We ran r²SCAN on SrNi$_5$Ge$_3$ (Cmcm) and found that its field gradient Vzz (Sr) is 1.46 ×10²¹ V/m², its field gradient's asymmetry (Sr) is 0.06, its quadrupole coupling size (Sr) is 10.8 MHz and its highest NQR line (Sr) is 1.80 MHz.
When V$_2$FeIr$_9$ (P4/mmm) is calculated with r²SCAN, the field gradient Vzz (V) is 0.23 ×10²¹ V/m², the field gradient's asymmetry (V) is 0.23, the quadrupole coupling size (V) is 0.284 MHz, the highest NQR line (V) is 0.060 MHz and the field gradient Vzz (Fe) is -0.69 ×10²¹ V/m².
When Pd$_5$Pt$_4$In$_4$ (I4/m) is calculated with r²SCAN, the field gradient Vzz (In) is 5.38 ×10²¹ V/m², the field gradient's asymmetry (In) is 0.97, the quadrupole coupling size (In) is 100 MHz and the highest NQR line (In) is 15.4 MHz.
We ran r²SCAN on Ti2CuGa (P4/mmm) and found that its field gradient Vzz (Ti) is 1.15 ×10²¹ V/m², its field gradient's asymmetry (Ti) is 0.00, its quadrupole coupling size (Ti) is 6.85 MHz, its highest NQR line (Ti) is 1.47 MHz, its field gradient Vzz (Cu) is -3.38 ×10²¹ V/m² and its field gradient's asymmetry (Cu) is 0.00.
We ran r2SCAN+rVV10 on CaLa$_2$ZnN (P4/mmm) and found that its field gradient Vzz (Ca) is -7.86 ×10²¹ V/m², its field gradient's asymmetry (Ca) is 0.00, its quadrupole coupling size (Ca) is 7.75 MHz, its highest NQR line (Ca) is 1.66 MHz, its field gradient Vzz (La) is -30.5 ×10²¹ V/m² and its field gradient's asymmetry (La) is 0.25.
We ran r2SCAN+rVV10 on FeNb4Te4 (Pbam) and found that its field gradient Vzz (Fe) is 4.37 ×10²¹ V/m² and its field gradient's asymmetry (Fe) is 0.10.
We ran r2SCAN+rVV10 on Sc2SnTe (I41/amd) and found that its field gradient Vzz (Te) is 2.40 ×10²¹ V/m² and its field gradient's asymmetry (Te) is 0.00.
When La$_8$RhPt$_5$ (I$\bar{4}$) is calculated with r²SCAN, the field gradient Vzz (Rh) is -16.0 ×10²¹ V/m² and the field gradient's asymmetry (Rh) is 0.00.
We ran r2SCAN+rVV10 on Y4SnSb3 (Pm-3m) and found that its field gradient Vzz (Sn) is 0.00 ×10²¹ V/m², its field gradient Vzz (Sb) is -1.77 ×10²¹ V/m², its field gradient's asymmetry (Sb) is 0.00, its quadrupole coupling size (Sb) is 23.2 MHz and its highest NQR line (Sb) is 6.97 MHz.
When Cd$_2$GeS$_4$ (I$\bar{4}$2m) is calculated with r2SCAN+rVV10, the field gradient Vzz (Cd) is 1.70 ×10²¹ V/m², the field gradient's asymmetry (Cd) is 0.00, the field gradient Vzz (Ge) is 2.74 ×10²¹ V/m², the field gradient's asymmetry (Ge) is 0.00, the quadrupole coupling size (Ge) is 13.0 MHz and the highest NQR line (Ge) is 2.17 MHz.
We ran r²SCAN on TlS$_2$AtO$_8$ (C2/m) and found that its field gradient Vzz (Tl) is -6.64 ×10²¹ V/m², its field gradient's asymmetry (Tl) is 0.29, its field gradient Vzz (S) is -5.29 ×10²¹ V/m², its field gradient's asymmetry (S) is 0.43, its quadrupole coupling size (S) is 8.87 MHz and its highest NQR line (S) is 4.57 MHz.
When Tl$_3$ScPu$_2$Te$_6$ (C2/m) is calculated with r2SCAN+rVV10, the field gradient Vzz (Sc) is 0.57 ×10²¹ V/m², the field gradient's asymmetry (Sc) is 0.57, the quadrupole coupling size (Sc) is 3.05 MHz and the highest NQR line (Sc) is 0.631 MHz.
We ran r2SCAN+rVV10 on BaAuS$_6$ (P$\bar{1}$) and found that its field gradient Vzz (Ba) is 7.20 ×10²¹ V/m², its field gradient's asymmetry (Ba) is 0.37, its quadrupole coupling size (Ba) is 41.1 MHz and its highest NQR line (Ba) is 21.0 MHz.
We ran r²SCAN on LaCoRhSi2 (I-4m2) and found that its field gradient Vzz (La) is -6.64 ×10²¹ V/m², its field gradient's asymmetry (La) is 0.06, its quadrupole coupling size (La) is 33.1 MHz, its highest NQR line (La) is 7.09 MHz, its field gradient Vzz (Co) is -1.39 ×10²¹ V/m² and its field gradient's asymmetry (Co) is 0.05.
When CaPt6CuB2 (P6/mmm) is calculated with r²SCAN, the field gradient Vzz (Ca) is 0.95 ×10²¹ V/m², the field gradient's asymmetry (Ca) is 0.00, the quadrupole coupling size (Ca) is 0.937 MHz, the highest NQR line (Ca) is 0.201 MHz, the field gradient Vzz (Cu) is 6.81 ×10²¹ V/m² and the field gradient's asymmetry (Cu) is 0.00.
We ran r²SCAN on Na$_2$ZnSi$_2$O$_6$ (Fdd2) and found that its field gradient Vzz (Na) is -1.13 ×10²¹ V/m², its field gradient's asymmetry (Na) is 0.78, its quadrupole coupling size (Na) is 2.83 MHz, its highest NQR line (Na) is 1.55 MHz, its field gradient Vzz (Zn) is 2.62 ×10²¹ V/m² and its field gradient's asymmetry (Zn) is 0.54.
When L10 TiGa (P4/mmm) is calculated with r²SCAN, the field gradient Vzz (Ti) is 3.05 ×10²¹ V/m², the field gradient's asymmetry (Ti) is 0.00, the quadrupole coupling size (Ti) is 18.2 MHz, the highest NQR line (Ti) is 3.91 MHz, the field gradient Vzz (Ga) is -8.64 ×10²¹ V/m² and the field gradient's asymmetry (Ga) is 0.00.
We ran r2SCAN+rVV10 on La$_4$GeAs$_2$Te (P2/m) and found that its field gradient Vzz (Ge) is -1.98 ×10²¹ V/m², its field gradient's asymmetry (Ge) is 0.85, its quadrupole coupling size (Ge) is 9.39 MHz, its highest NQR line (Ge) is 1.47 MHz, its field gradient Vzz (Te) is -3.27 ×10²¹ V/m² and its field gradient's asymmetry (Te) is 0.04.
We ran r²SCAN on Pd$_2$Zn$_3$Al (C2/c) and found that its field gradient Vzz (Pd) is -4.21 ×10²¹ V/m², its field gradient's asymmetry (Pd) is 0.14, its quadrupole coupling size (Pd) is 67.2 MHz, its highest NQR line (Pd) is 20.1 MHz, its field gradient Vzz (Al) is -0.57 ×10²¹ V/m² and its field gradient's asymmetry (Al) is 0.22.
When CsGaAl$_2$Cl$_8$ (R$\bar{3}$) is calculated with r2SCAN+rVV10, the field gradient Vzz (Cs) is -2.76 ×10²¹ V/m², the field gradient's asymmetry (Cs) is 0.00, the quadrupole coupling size (Cs) is 0.229 MHz, the highest NQR line (Cs) is 0.049 MHz, the field gradient Vzz (Ga) is -0.048 ×10²¹ V/m² and the field gradient's asymmetry (Ga) is 0.00.
When LaAl$_2$CmO$_6$ (Imm2) is calculated with r²SCAN, the field gradient Vzz (La) is -6.28 ×10²¹ V/m², the field gradient's asymmetry (La) is 0.71, the quadrupole coupling size (La) is 31.3 MHz, the highest NQR line (La) is 6.35 MHz, the field gradient Vzz (Al) is -0.102 ×10²¹ V/m² and the field gradient's asymmetry (Al) is 0.45.
We ran r²SCAN on Fe$_2$RhPt$_5$ (Pbam) and found that its field gradient Vzz (Fe) is 0.69 ×10²¹ V/m², its field gradient's asymmetry (Fe) is 0.47, its field gradient Vzz (Rh) is -2.18 ×10²¹ V/m² and its field gradient's asymmetry (Rh) is 0.07.
We ran r²SCAN on TiCoPdZn (P4mm) and found that its field gradient Vzz (Ti) is 1.28 ×10²¹ V/m², its field gradient's asymmetry (Ti) is 0.00, its quadrupole coupling size (Ti) is 7.67 MHz, its highest NQR line (Ti) is 1.64 MHz, its field gradient Vzz (Co) is -0.97 ×10²¹ V/m² and its field gradient's asymmetry (Co) is 0.00.
When La4YN5 (I4) is calculated with r²SCAN, the field gradient Vzz (La) is -5.29 ×10²¹ V/m², the field gradient's asymmetry (La) is 0.69, the quadrupole coupling size (La) is 26.3 MHz, the highest NQR line (La) is 5.36 MHz, the field gradient Vzz (Y) is 6.20 ×10²¹ V/m² and the field gradient's asymmetry (Y) is 0.00.
When Rb$_2$KCuO$_2$ (Pnnm) is calculated with r²SCAN, the field gradient Vzz (O) is 4.97 ×10²¹ V/m², the field gradient's asymmetry (O) is 0.39, the quadrupole coupling size (O) is 3.07 MHz and the highest NQR line (O) is 0.897 MHz.
We ran r2SCAN+U on ZnFe(PO$_4$)$_2$ (P2$_1$/m) and found that its field gradient Vzz (Zn) is 4.76 ×10²¹ V/m², its field gradient's asymmetry (Zn) is 0.91, its quadrupole coupling size (Zn) is 14.1 MHz, its highest NQR line (Zn) is 3.77 MHz, its field gradient Vzz (Fe) is 5.40 ×10²¹ V/m² and its field gradient's asymmetry (Fe) is 0.59.
When NaFe$_2$O$_3$ (P2$_1$/m) is calculated with r2SCAN+U, the field gradient Vzz (Na) is -0.91 ×10²¹ V/m², the field gradient's asymmetry (Na) is 0.11, the quadrupole coupling size (Na) is 2.30 MHz and the highest NQR line (Na) is 1.15 MHz.
When Pt$_2$ZrGe (Cmcm) is calculated with r²SCAN, the field gradient Vzz (Zr) is -2.61 ×10²¹ V/m², the field gradient's asymmetry (Zr) is 0.86, the quadrupole coupling size (Zr) is 11.1 MHz, the highest NQR line (Zr) is 3.01 MHz and the field gradient Vzz (Ge) is -1.10 ×10²¹ V/m².
We ran r2SCAN+rVV10 on Cs$_6$OBr$_3$ (R$\bar{3}$c) and found that its field gradient Vzz (Cs) is -9.25 ×10²¹ V/m², its field gradient's asymmetry (Cs) is 0.21, its quadrupole coupling size (Cs) is 0.767 MHz, its highest NQR line (Cs) is 0.164 MHz, its field gradient Vzz (O) is 0.07 ×10²¹ V/m² and its field gradient's asymmetry (O) is 0.00.
We ran r²SCAN on Cs$_3$Sc(AsO$_4$)$_2$ (P$\bar{3}$m1) and found that its field gradient Vzz (Sc) is 1.91 ×10²¹ V/m², its field gradient's asymmetry (Sc) is 0.00, its quadrupole coupling size (Sc) is 10.2 MHz, its highest NQR line (Sc) is 2.18 MHz, its field gradient Vzz (As) is -4.70 ×10²¹ V/m² and its field gradient's asymmetry (As) is 0.00.
When La$_2$Ni$_4$GaSi (P$\bar{3}$m1) is calculated with r²SCAN, the field gradient Vzz (La) is -14.4 ×10²¹ V/m², the field gradient's asymmetry (La) is 0.00, the quadrupole coupling size (La) is 71.7 MHz, the highest NQR line (La) is 15.4 MHz, the field gradient Vzz (Ga) is 9.73 ×10²¹ V/m² and the field gradient's asymmetry (Ga) is 0.00.
When La9Mg5Ni4 (P4/mmm) is calculated with r²SCAN, the field gradient Vzz (Ni) is -4.80 ×10²¹ V/m², the field gradient's asymmetry (Ni) is 0.08, the quadrupole coupling size (Ni) is 18.8 MHz and the highest NQR line (Ni) is 9.42 MHz.